1. MgAl2O4(100) (Fd-3m)/NiO(100) (Fm-3m) interface: r2SCAN+rVV10 minimum interfacial distance 1.88 Å
2. HfZrTiNi2Pd2As4 (Pm, No. 6): DFT-r2SCAN occupation n_5d per Hf atom 3.1, occupied Hf 5d band center relative to the Fermi level -3.31 eV, occupation n_4d per Zr atom 3.1, occupied Zr 4d band center relative to the Fermi level -3.00 eV, occupation n_3d per Ti atom 2.9, occupied Ti 3d band center relative to the Fermi level -2.19 eV
3. CsMnFeCl6 (P-31m, No. 162): DFT-PBEsol net spin moment 1.00 μB/atom
4. AgSn4Se5 (I4/m, No. 87): r2SCAN+rVV10 main component V_zz of the EFG tensor at Ag -1.11 ×10²¹ V/m², asymmetry parameter of the electric field gradient at Ag 0.00, main component V_zz of the EFG tensor at Sn 1.20 ×10²¹ V/m², asymmetry parameter of the electric field gradient at Sn 0.07
5. PtGeO4 (C2/m): r2SCAN+rVV10 pressure coefficient of the band gap dE_g/dP -6.6 meV/GPa, calculated band gap volume deformation potential 0.29 eV, calculated hydrostatic deformation potential of the lowest direct gap (dE/d ln V) 0.08 eV, bulk modulus under hydrostatic loading 44.6 GPa
6. Sr2TmSbO6(001) slab (P2_1/c, No. 14), terminated by 2 O, with TmSb beneath, from the bulk band edges: DFT-HSE06 (remark: 4f levels left out) surface EA 0.93 eV
7. LaMgAgSn2 (I-4m2, No. 119): DFT-r2SCAN main component V_zz of the EFG tensor at La 4.79 ×10²¹ V/m², asymmetry parameter of the electric field gradient at La 0.00, absolute value of the nuclear quadrupole coupling constant of lanthanum 23.9 MHz, highest zero-field quadrupole resonance frequency of the La nuclei 5.11 MHz, main component V_zz of the EFG tensor at Mg -0.67 ×10²¹ V/m², asymmetry parameter of the electric field gradient at Mg 0.00
8. Na3PmBi2Te6 (C2/m, No. 12): r2SCAN+rVV10 DOS effective mass m_d* of the conduction band 1.9 m_0, effective density of states for electrons at T = 300 K 6.6e+19 per cm³, E_CB2 − E_CB1 0.13 eV, hole effective mass 0.58 m_0, m_h* (DOS) 1.2 m_0, valence band effective density of states N_v at 300 K 3.5e+19 per cm³
9. ScPd4Ag3 (I4/mmm, No. 139): DFT-r2SCAN calculated bandgap 0.00 eV
10. Mn2Rh3Zn (Cmmm, No. 65): DFT-r2SCAN intraband plasma frequency 2.34 eV, root-mean-square Fermi velocity 2.15 ×10⁵ m/s, product of resistivity and mean free path 22.0 ×10⁻¹⁶ Ω m², minimum plasma frequency 1.98 eV, plasma frequency along the direction where it is highest 2.76 eV, ρ_0λ along the best axis 16.3 ×10⁻¹⁶ Ω m²
11. FeSiN2 (Pna2_1, No. 33), element: Fe: r2SCAN+U+V average linear-response Hubbard U (r2SCAN) 6.66 eV, mean linear-response V (metal–ligand, r2SCAN) 0.78 eV
12. α-aluminum(III) oxide (R-3c, No. 167), complex formed by Al-site Ca and interstitial H: PBE0 (2+/1+) double donor level above the valence band 0.61 eV, (1+/0) donor level above the valence band 1.08 eV, (0/2-) transition level above the valence band 6.35 eV